First-principles data

| formula | symmetry | method | result |
|---|---|---|---|
| C7H4BrF2NO | P212121 | r2SCAN+rVV10 | field gradient Vzz (O) -14.1 ×10²¹ V/m²; field gradient's asymmetry (O) 0.29; quadrupole coupling size (O) 8.74 MHz; highest NQR line (O) 2.58 MHz; field gradient Vzz (N) -7.24 ×10²¹ V/m²; field gradient's asymmetry (N) 0.56 |
| monoclinic SrAgSnTe3 | P2_1/m | r2SCAN+rVV10 | field gradient Vzz (Sn) -5.98 ×10²¹ V/m²; field gradient's asymmetry (Sn) 0.19 |
| Cs2Cu2AuBr6 | C2/m | r2SCAN+rVV10 | field gradient Vzz (Cs) 2.71 ×10²¹ V/m²; field gradient's asymmetry (Cs) 0.01; quadrupole coupling size (Cs) 0.224 MHz; highest NQR line (Cs) 0.048 MHz; field gradient Vzz (Cu) 6.25 ×10²¹ V/m²; field gradient's asymmetry (Cu) 0.57 |
| monoclinic Hf4Ni2Al5 | P2/m | DFT-r2SCAN | field gradient Vzz (Ni) 5.33 ×10²¹ V/m²; field gradient's asymmetry (Ni) 0.72; quadrupole coupling size (Ni) 20.9 MHz; highest NQR line (Ni) 11.3 MHz |